* RuCaO₄ (P-1): DFT (r2SCAN) unit cell volume 153.2 Å³, number of atoms in the cell 12, volume per atom 12.77 Å³
* A15 PtCr₃: DFT (r2SCAN) unit cell volume 99.21 Å³, number of atoms in the cell 8
* AlNiIrMn (Pmmm): hybrid DFT (HSE06) (remark: doubtful: it relaxed to a cell whose proportions differ from the given one's by over 8%) unit cell volume 53.06 Å³, number of formula units Z 1
* cubic BiLi₃: DFT (PBEsol) unit cell volume (Z = 4) 293.4 Å³
* MgGeP₂ (I-42d): PBEsol+D3(BJ) unit cell volume 343.4 Å³, number of formula units Z 4
* ZnCd₃Se₄ (I-42m): MACE-MPA-0 (machine-learned potential) unit cell volume 455.3 Å³, number of formula units Z 2
* CdAlGaS4 (C2): DFT (r2SCAN) unit cell volume 318.1 Å³, number of atoms in the cell 14, volume per atom 22.72 Å³
* BaBi2S4 (Cmcm): DFT (r2SCAN) unit cell volume (Z = 4) 772.7 Å³
* PtZrGe (F-43m): DFT (PBEsol) unit cell volume (Z = 4) 230.1 Å³
* C40 TaSi₂ (P6₄22): PET-OMATPES (a learned potential that was trained on r2SCAN), at its own relaxed structure and not DFT's unit cell volume (9 atoms) 129.9 Å³
* AgCo₂Y (P4/mmm): MACE-MPA-0 (machine-learned potential) unit cell volume (Z = 1) 64.93 Å³, volume per atom 16.23 Å³
* Cd₂HgBr₆ (C222): r2SCAN+rVV10 unit cell volume (18 atoms) 589.7 Å³
* CrSb₃S₈ (R-3m): rev-vdW-DF2 unit cell volume (hexagonal axes) 802.2 Å³, number of formula units Z 3, volume per atom 22.28 Å³
* MoZrLi₂O₄ (P-6m2): SevenNet-l3i5 (machine-learned potential) unit cell volume 85.19 Å³, number of formula units Z 1
* PtPdNb₆ (Pm-3): r2SCAN+rVV10 unit cell volume (8 atoms) 137.3 Å³, volume per atom 17.16 Å³
* CuCd2GaSe4 (I-42m): HSE06+D3 unit cell volume (Z = 2) 389.1 Å³
* Mo₂W (Fmmm): vdW-DF2 unit cell volume 202.9 Å³, number of formula units Z 4, volume per atom 16.91 Å³
* Ru7Rh2Pt5 (P3m1): DFT (PBEsol) unit cell volume (Z = 1) 196.0 Å³
* ZnCaSi₂N₄ (I-4): WC unit cell volume 180.0 Å³, number of formula units Z 2, volume per atom 11.25 Å³
* W2MoGeSi5 (Cm): DFT (PBEsol) unit cell volume (Z = 2) 245.4 Å³
* MoTa₂N₃ (P-6): DFT (PBEsol) unit cell volume (Z = 1) 66.22 Å³
* ordered Mo₂Se₀.₅S₀.₅ (P3m1): DFT (LDA) unit cell volume (12 atoms) 185.7 Å³
* Mg2Cd2SeTe3 (Fmm2): optPBE-vdW unit cell volume 1076 Å³, number of atoms in the cell 32
* SiB₃N₄ (P-3m1): DFT (PBE) unit cell volume 192.3 Å³, number of atoms in the cell 16, volume per atom 12.02 Å³